Calculated properties

r2SCAN gives cubic IrYBa2O6 [#225] a vibrational entropy at 50 K of 23 J/(mol K), a vibrational entropy at 100 K of 76 J/(mol K), a vibrational entropy at 200 K of 175 J/(mol K), a vibrational entropy at 298 K of 251 J/(mol K), a vibrational entropy at 600 K of 408 J/(mol K) and a vibrational entropy at 1000 K of 532 J/(mol K).
r2SCAN predicts that monoclinic GaAg2S3 [#9] has a vibrational entropy at 50 K of 39.6 J/(mol K), a vibrational entropy at 100 K of 87.6 J/(mol K), a vibrational entropy at 200 K of 163.8 J/(mol K), a vibrational entropy at 298 K of 216.6 J/(mol K), a vibrational entropy at 600 K of 316.8 J/(mol K) and a vibrational entropy at 1000 K of 392.4 J/(mol K).
r2SCAN+rVV10 gives matlockite-type lead fluoride iodide (PbIF) a vibrational entropy at 50 K of 29.7 J/(mol K), a vibrational entropy at 100 K of 64.2 J/(mol K), a vibrational entropy at 200 K of 109.2 J/(mol K), a vibrational entropy at 298 K of 137.7 J/(mol K), a vibrational entropy at 600 K of 189.3 J/(mol K) and a vibrational entropy at 1000 K of 227.1 J/(mol K).
r2SCAN+U predicts that CrHfTaO6 [P42nm] has a vibrational entropy at 50 K of 9.9 J/(mol K), a vibrational entropy at 100 K of 37.8 J/(mol K), a vibrational entropy at 200 K of 102.6 J/(mol K), a vibrational entropy at 298 K of 162.0 J/(mol K), a vibrational entropy at 600 K of 295.2 J/(mol K) and a vibrational entropy at 1000 K of 404.1 J/(mol K).
r2SCAN gives Ba3WO6 [R-3] a vibrational entropy at 50 K of 32 J/(mol K), a vibrational entropy at 100 K of 90 J/(mol K), a vibrational entropy at 200 K of 191 J/(mol K), a vibrational entropy at 298 K of 268 J/(mol K), a vibrational entropy at 600 K of 425 J/(mol K) and a vibrational entropy at 1000 K of 548 J/(mol K).
r2SCAN predicts that rhombohedral SnLa2SrO6 [#148] has a vibrational entropy at 50 K of 22 J/(mol K), a vibrational entropy at 100 K of 73 J/(mol K), a vibrational entropy at 200 K of 170 J/(mol K), a vibrational entropy at 298 K of 246 J/(mol K), a vibrational entropy at 600 K of 404 J/(mol K) and a vibrational entropy at 1000 K of 527 J/(mol K).
r2SCAN+U gives sarcopside ferrous orthophosphate (Fe3(PO4)2) [#14] a vibrational entropy at 50 K of 12 J/(mol K), a vibrational entropy at 100 K of 52 J/(mol K), a vibrational entropy at 200 K of 144 J/(mol K), a vibrational entropy at 298 K of 224 J/(mol K), a vibrational entropy at 600 K of 402 J/(mol K) and a vibrational entropy at 1000 K of 554 J/(mol K).
In experiments on MnAl2O4 (Fd-3m), the standard entropy is 103.8 J/(mol K) (cubic, 298 K). r2SCAN+U predicts that manganese(II) aluminate spinel (MnAl2O4) has a vibrational entropy at 50 K of 2.1 J/(mol K), a vibrational entropy at 100 K of 14.0 J/(mol K), a vibrational entropy at 200 K of 52.5 J/(mol K), a vibrational entropy at 298 K of 93.8 J/(mol K), a vibrational entropy at 600 K of 193.2 J/(mol K) and a vibrational entropy at 1000 K of 276.5 J/(mol K).
r2SCAN+rVV10 gives orthorhombic Hg2MgS3 [#36] a vibrational entropy at 50 K of 53.4 J/(mol K), a vibrational entropy at 100 K of 100.8 J/(mol K), a vibrational entropy at 200 K of 175.8 J/(mol K), a vibrational entropy at 298 K of 228.0 J/(mol K), a vibrational entropy at 600 K of 328.2 J/(mol K) and a vibrational entropy at 1000 K of 403.2 J/(mol K).
r2SCAN predicts that CaCo2P2 [I4/mmm] has a vibrational entropy at 50 K of 4.5 J/(mol K), a vibrational entropy at 100 K of 25.5 J/(mol K), a vibrational entropy at 200 K of 76.5 J/(mol K), a vibrational entropy at 298 K of 117.5 J/(mol K), a vibrational entropy at 600 K of 198.5 J/(mol K) and a vibrational entropy at 1000 K of 261.0 J/(mol K).
r2SCAN gives Au3P11 [Cm] a vibrational entropy at 50 K of 64 J/(mol K), a vibrational entropy at 100 K of 146 J/(mol K), a vibrational entropy at 200 K of 288 J/(mol K), a vibrational entropy at 298 K of 399 J/(mol K), a vibrational entropy at 600 K of 623 J/(mol K) and a vibrational entropy at 1000 K of 797 J/(mol K).
r2SCAN predicts that monoclinic CuYF5 [#15] has a vibrational entropy at 50 K of 16.1 J/(mol K), a vibrational entropy at 100 K of 54.6 J/(mol K), a vibrational entropy at 200 K of 127.4 J/(mol K), a vibrational entropy at 298 K of 183.4 J/(mol K), a vibrational entropy at 600 K of 295.4 J/(mol K) and a vibrational entropy at 1000 K of 382.9 J/(mol K).
r2SCAN gives Cr3IrN [Pm-3m] a vibrational entropy at 50 K of 9.0 J/(mol K), a vibrational entropy at 100 K of 38.0 J/(mol K), a vibrational entropy at 200 K of 90.5 J/(mol K), a vibrational entropy at 298 K of 130.0 J/(mol K), a vibrational entropy at 600 K of 208.5 J/(mol K) and a vibrational entropy at 1000 K of 270.0 J/(mol K).
r2SCAN gives rhombohedral RhGaF6 [#148] a vibrational entropy at 50 K of 8.0 J/(mol K), a vibrational entropy at 100 K of 36.8 J/(mol K), a vibrational entropy at 200 K of 104.0 J/(mol K), a vibrational entropy at 298 K of 162.4 J/(mol K), a vibrational entropy at 600 K of 285.6 J/(mol K) and a vibrational entropy at 1000 K of 383.2 J/(mol K).
r2SCAN gives hexagonal RhCuO2 [#194] a vibrational entropy at 50 K of 6.8 J/(mol K), a vibrational entropy at 100 K of 22.4 J/(mol K), a vibrational entropy at 200 K of 52.4 J/(mol K), a vibrational entropy at 298 K of 79.2 J/(mol K), a vibrational entropy at 600 K of 138.0 J/(mol K) and a vibrational entropy at 1000 K of 186.4 J/(mol K).
r2SCAN+rVV10 gives trigonal MoTiTe3F [#156] a vibrational entropy at 50 K of 24.6 J/(mol K), a vibrational entropy at 100 K of 74.4 J/(mol K), a vibrational entropy at 200 K of 154.2 J/(mol K), a vibrational entropy at 298 K of 208.8 J/(mol K), a vibrational entropy at 600 K of 310.2 J/(mol K) and a vibrational entropy at 1000 K of 385.8 J/(mol K).
r2SCAN gives Mg5CdS6 [C2/m] a vibrational entropy at 50 K of 18 J/(mol K), a vibrational entropy at 100 K of 84 J/(mol K), a vibrational entropy at 200 K of 224 J/(mol K), a vibrational entropy at 298 K of 328 J/(mol K), a vibrational entropy at 600 K of 527 J/(mol K) and a vibrational entropy at 1000 K of 678 J/(mol K).
Measurements on Mg3N2 (Ia-3) find a standard entropy of 87.9 J/(mol K) (298 K). r2SCAN predicts that hexagonal trimagnesium dinitride (Mg3N2) [#194] has a vibrational entropy at 50 K of 2.5 J/(mol K), a vibrational entropy at 100 K of 13.5 J/(mol K), a vibrational entropy at 200 K of 47.5 J/(mol K), a vibrational entropy at 298 K of 80.0 J/(mol K), a vibrational entropy at 600 K of 154.0 J/(mol K) and a vibrational entropy at 1000 K of 214.5 J/(mol K).
r2SCAN+U predicts that orthorhombic Mn2BiO5 [#55] has a vibrational entropy at 50 K of 10.4 J/(mol K), a vibrational entropy at 100 K of 36.8 J/(mol K), a vibrational entropy at 200 K of 97.6 J/(mol K), a vibrational entropy at 298 K of 152.0 J/(mol K), a vibrational entropy at 600 K of 272.0 J/(mol K) and a vibrational entropy at 1000 K of 368.8 J/(mol K).
r2SCAN gives scheelite-type silver pertechnetate (AgTcO4) a vibrational entropy at 50 K of 23.4 J/(mol K), a vibrational entropy at 100 K of 60.0 J/(mol K), a vibrational entropy at 200 K of 118.2 J/(mol K), a vibrational entropy at 298 K of 160.8 J/(mol K), a vibrational entropy at 600 K of 249.6 J/(mol K) and a vibrational entropy at 1000 K of 322.2 J/(mol K).
r2SCAN gives tetragonal HgCuAgSiS4 [#82] a vibrational entropy at 50 K of 52.0 J/(mol K), a vibrational entropy at 100 K of 112.0 J/(mol K), a vibrational entropy at 200 K of 206.4 J/(mol K), a vibrational entropy at 298 K of 274.4 J/(mol K), a vibrational entropy at 600 K of 405.6 J/(mol K) and a vibrational entropy at 1000 K of 505.6 J/(mol K).
r2SCAN gives double perovskite RuDySr2O6 a vibrational entropy at 50 K of 18 J/(mol K), a vibrational entropy at 100 K of 66 J/(mol K), a vibrational entropy at 200 K of 159 J/(mol K), a vibrational entropy at 298 K of 234 J/(mol K), a vibrational entropy at 600 K of 389 J/(mol K) and a vibrational entropy at 1000 K of 512 J/(mol K).
Measurements on Li2S (Fm-3m) find a standard entropy of 60.7 J/(mol K) (cubic, 298 K). r2SCAN predicts that antifluorite dilithium sulfide (Li2S) has a vibrational entropy at 50 K of 1.5 J/(mol K), a vibrational entropy at 100 K of 10.2 J/(mol K), a vibrational entropy at 200 K of 36.0 J/(mol K), a vibrational entropy at 298 K of 58.8 J/(mol K), a vibrational entropy at 600 K of 106.2 J/(mol K) and a vibrational entropy at 1000 K of 143.1 J/(mol K).
r2SCAN gives Mg4ZnO5 [C2/m] a vibrational entropy at 50 K of 3 J/(mol K), a vibrational entropy at 100 K of 21 J/(mol K), a vibrational entropy at 200 K of 86 J/(mol K), a vibrational entropy at 298 K of 153 J/(mol K), a vibrational entropy at 600 K of 303 J/(mol K) and a vibrational entropy at 1000 K of 424 J/(mol K).